DFT results

LaYO₃ (R3̄, #148) was studied in hybrid DFT (HSE06), where its formation energy equals -3.56 eV atom⁻¹.

Sr₂CN₂O (R3̄m, #166) was studied in DFT (r2SCAN), where its formation energy equals -1.67 eV atom⁻¹.

Within r2SCAN+U, Na5Cu3HAs4O16 (P-1) is found to have a formation energy of -1.58 eV atom⁻¹.

Within r2SCAN+rVV10, GeSbS (C2/m, #12) is found to have a formation energy of -0.17 eV atom⁻¹.

Within DFT (r2SCAN), ScPd₅Zn₂ (I4/mmm, #139) is found to have a formation energy of -0.72 eV atom⁻¹.

TiPtZnIn (F4̄3m, #216) was studied in hybrid DFT (HSE06), where its formation energy equals -0.51 eV atom⁻¹.

Within DFT (r2SCAN), Fr₂EuP₂O₇ (C2/c, #15) is found to have a formation energy of -2.65 eV atom⁻¹.

Within DFT (r2SCAN), Sr₂NiCu₃Si₂ (P3m1, #156) is found to have a formation energy of -0.36 eV atom⁻¹.

Y5SnSe4 (I4/m) was studied in r2SCAN+rVV10, where its formation energy equals -1.84 eV atom⁻¹.

Within r2SCAN+rVV10, RbCd4P3 (R-3m) is found to have a formation energy of -0.28 eV atom⁻¹.

Within r2SCAN+U, Mg₁₁NiO₁₂ (P4/mmm, #123) is found to have a formation energy of -2.90 eV atom⁻¹.

Within DFT (r2SCAN), AcCuF₆ (C2/m, #12) is found to have a formation energy of -3.13 eV atom⁻¹.